Calculated properties

DFT (r2SCAN) predicts that La$_{4}$Sc (No. 166) (external pressure of 1.5 GPa) has a lowest q = 0 optical phonon frequency ν$_{opt}$ (minus sign if imaginary) of 23.22 cm-1.
SevenNet-l3i5 (machine-learned potential) predicts that BaLaAgS3 (Cmcm) has a lowest q = 0 optical phonon frequency ν$_{opt}$ (minus sign if imaginary) of 42.26 cm-1.
DFT (PBEsol) gives LaScTa2O8 (C2) a lowest q = 0 optical phonon frequency ν$_{opt}$ (minus sign if imaginary) of 81.98 cm-1, a mean clamped-ion dielectric constant of 5.118 and a n$_{∞}$ (orientational average) of 2.262.
DFT (PBEsol) predicts that TaNiGa (No. 216) (+2% (001) biaxial strain, out-of-plane dimension fixed) has a lowest q = 0 optical phonon frequency ν$_{opt}$ (minus sign if imaginary) of 184.6 cm-1.
DFT (r2SCAN) gives Au$_{2}$HgSiSSe$_{3}$ (No. 8) (keeping the Ag$_{2}$HgSiSSe$_{3}$ lattice) a lowest q = 0 optical phonon frequency ν$_{opt}$ (minus sign if imaginary) of 19.39 cm-1.
PET-OMat-S (machine-learned potential) gives CaCuAl (No. 189) a lowest q = 0 optical phonon frequency ν$_{opt}$ (minus sign if imaginary) of 89.54 cm-1.
DFT (PBEsol) predicts that gallium oxide (No. 148) (external pressure of 3 GPa) has a lowest q = 0 optical phonon frequency ν$_{opt}$ (minus sign if imaginary) of 135.6 cm-1, a mean clamped-ion dielectric constant of 4.211, a n$_{∞}$ (orientational average) of 2.052 and a birefringence (n$_{e}$ − n$_{o}$) of -0.097. In the lab, Ga2O3 (C2/m) at ambient pressure shows a refractive index of 1.93. In the lab, Ga2O3 (β, C2/m) at ambient pressure shows an electronic permittivity of 3.57.
DFT (PBEsol) gives BaSrAuAs (No. 216) a lowest q = 0 optical phonon frequency ν$_{opt}$ (minus sign if imaginary) of 59.61 cm-1 and a birefringence (n$_{e}$ − n$_{o}$) of 0.000.
PET-OMat-S (machine-learned potential) gives Ca$_{3}$PbS$_{4}$ (No. 123) a lowest q = 0 optical phonon frequency ν$_{opt}$ (minus sign if imaginary) of 52.40 cm-1.
MACE-MPA-0 (machine-learned potential) gives ScAgOSe (P4/nmm) a lowest q = 0 optical phonon frequency ν$_{opt}$ (minus sign if imaginary) of -38.56 cm-1.
DFT (r2SCAN) predicts that TaTi$_{3}$Au$_{2}$ (No. 38) has a lowest q = 0 optical phonon frequency ν$_{opt}$ (minus sign if imaginary) of 55.51 cm-1.
DFT (r2SCAN) gives LiNbO3-type zinc metatitanate (No. 161) a lowest q = 0 optical phonon frequency ν$_{opt}$ (minus sign if imaginary) of 127.2 cm-1, a lattice thermal conductivity (κ$_{xx}$ + κ$_{yy}$ + κ$_{zz}$)/3 at 300 K of 5.279 W/m-K, an in-plane (⊥ c) lattice thermal conductivity at 300 K of 5.109 W/m-K, a c-axis lattice thermal conductivity at 300 K of 5.618 W/m-K and a lattice thermal conductivity (κ$_{xx}$ + κ$_{yy}$ + κ$_{zz}$)/3 at 300 K with one isotope per element of 5.317 W/m-K.
DFT (PBEsol) gives silver thiophosphate (No. 215) (biaxially strained by +0.5% in the (111) plane) a lowest q = 0 optical phonon frequency ν$_{opt}$ (minus sign if imaginary) of 14.02 cm-1.
r²SCAN+D3(BJ) predicts that TiSnSe$_{4}$ (No. 12) (biaxially strained by +2.4% in the (100) plane) has a lowest q = 0 optical phonon frequency ν$_{opt}$ (minus sign if imaginary) of -63.97 cm-1.
MACE-MPA-0+D3(BJ) (machine-learned potential) gives MgCd$_{2}$Zn$_{2}$Se$_{5}$ (No. 44) a lowest q = 0 optical phonon frequency ν$_{opt}$ (minus sign if imaginary) of 28.76 cm-1.
DFT (PBEsol) gives Sn$_{2}$ClF$_{5}$ (No. 107) (keeping the Pb$_{2}$ClF$_{5}$ lattice) a lowest q = 0 optical phonon frequency ν$_{opt}$ (minus sign if imaginary) of 14.91 cm-1.
hybrid DFT (HSE06) gives α-titanium (biaxially strained by -1.2% in the (10$\bar{1}$0) plane) a lowest q = 0 optical phonon frequency ν$_{opt}$ (minus sign if imaginary) of 79.99 cm-1.
hybrid DFT (HSE06) gives Gd$_{3}$RhZn$_{2}$ (No. 123) a lowest q = 0 optical phonon frequency ν$_{opt}$ (minus sign if imaginary) of 44.94 cm-1.
PET-OMat-S (machine-learned potential) predicts that Fe$_{2}$NiZnC (No. 123) has a lowest q = 0 optical phonon frequency ν$_{opt}$ (minus sign if imaginary) of 142.3 cm-1.
DFT (r2SCAN) predicts that YAlSn (No. 187) has a lowest q = 0 optical phonon frequency ν$_{opt}$ (minus sign if imaginary) of -32.41 cm-1.
SevenNet-0 (machine-learned potential) gives Si$_{7}$C (No. 25) a lowest q = 0 optical phonon frequency ν$_{opt}$ (minus sign if imaginary) of 124.9 cm-1.
DFT (r2SCAN) gives HfNiP (P-6m2) (-2.4% biaxial strain in the (0001) plane) a lowest q = 0 optical phonon frequency ν$_{opt}$ (minus sign if imaginary) of 135.3 cm-1.
SevenNet-0 (machine-learned potential) gives Si2SnGe (Cc) (+2% uniaxial strain along [001]) a lowest q = 0 optical phonon frequency ν$_{opt}$ (minus sign if imaginary) of 75.53 cm-1.
MACE-MPA-0 (machine-learned potential) gives TaOs$_{2}$In (No. 225) a lowest q = 0 optical phonon frequency ν$_{opt}$ (minus sign if imaginary) of 127.8 cm-1.
MACE-MPA-0 (machine-learned potential) gives paramontroseite VO2 (Pnma) (-2% biaxial strain in the (001) plane) a lowest q = 0 optical phonon frequency ν$_{opt}$ (minus sign if imaginary) of 22.24 cm-1.
hybrid DFT (HSE06) gives InGa$_{2}$Al$_{2}$As$_{5}$ (No. 119) (uniaxial strain ε = -1.5% along [110]) a lowest q = 0 optical phonon frequency ν$_{opt}$ (minus sign if imaginary) of 54.53 cm-1.
DFT (PBEsol) predicts that Pb3SrNb2O9 (P-3m1) has a lowest q = 0 optical phonon frequency ν$_{opt}$ (minus sign if imaginary) of -144.2 cm-1, a mean clamped-ion dielectric constant of 5.481, a n$_{∞}$ (orientational average) of 2.341 and a birefringence (n$_{e}$ − n$_{o}$) of -0.425.
DFT (r2SCAN) predicts that Pb3O4 (Pbam) has a lowest q = 0 optical phonon frequency ν$_{opt}$ (minus sign if imaginary) of 31.51 cm-1.
DFT (PBEsol) gives calcium nitride bromide (No. 160) a lowest q = 0 optical phonon frequency ν$_{opt}$ (minus sign if imaginary) of 88.17 cm-1, a mean clamped-ion dielectric constant of 5.117, a lattice thermal conductivity (κ$_{xx}$ + κ$_{yy}$ + κ$_{zz}$)/3 at 300 K of 4.758 W/m-K, an in-plane (⊥ c) lattice thermal conductivity at 300 K of 5.774 W/m-K, a c-axis lattice thermal conductivity at 300 K of 2.728 W/m-K and a lattice thermal conductivity (κ$_{xx}$ + κ$_{yy}$ + κ$_{zz}$)/3 at 300 K with one isotope per element of 4.813 W/m-K.
PET-MAD-S 1.6 (machine-learned potential) predicts that ordered PbGe$_{0.5}$Sn$_{0.5}$ (No. 166) has a lowest q = 0 optical phonon frequency ν$_{opt}$ (minus sign if imaginary) of 17.63 cm-1.
PET-OMat-S (machine-learned potential) gives 4H-germanium (under uniaxial strain of -2.4% in the [11$\bar{2}$0] direction, other dimensions fixed) a lowest q = 0 optical phonon frequency ν$_{opt}$ (minus sign if imaginary) of 45.99 cm-1.
MACE-MPA-0 (machine-learned potential) predicts that SrLu$_{2}$Se$_{4}$ (No. 227) has a lowest q = 0 optical phonon frequency ν$_{opt}$ (minus sign if imaginary) of 42.54 cm-1.